Q: What does r2SCAN give for intermetallic HfTaFe [I4mm]?
A: The shear modulus is 73.9 GPa, the Young's modulus is 192 GPa, the Poisson ratio is 0.30, the density is 13.8 g/cm³, the hydrostatic bulk modulus is 160 GPa and the universal anisotropy index is 0.27.

Q: What does r2SCAN give for intermetallic Au4Be3 [I4/mmm]?
A: The reflectance (450 nm) is 59 %, the reflectance (550 nm) is 74 %, the reflectance (633 nm) is 75 % and the reflectance (650 nm) is 75 %.